Q: What does r2SCAN+rVV10 give for tetragonal AuI(001) covered by cubic TiC(100) (remark: this method failed a lab check: work of separation)?
A: The work of separation is 0.391 J/m².

Q: What does r2SCAN+rVV10 give for hexagonal MoTe2(0001) covered by rhombohedral Ba2NF(0001)?
A: The work of separation is 0.400 J/m² and the shortest distance across is 3.02 Å.

Task: estimate the r2SCAN+rVV10 result for Pd(111) in contact with ZrO2(001) (baddeleyite structure) (remark: this method failed a lab check: a work of adhesion's change between two substrates).
Answer: work of separation 1.46 J/m², work of adhesion (at most twice the metal's surface energy) 1.46 J/m² and contact angle 103 degrees

Task: estimate the r2SCAN+rVV10 result for orthorhombic CaSc2O4(001) covered by cubic ZnS(110).
Answer: work of separation 0.694 J/m², shortest distance across 1.99 Å and interface dipole 1.24 eV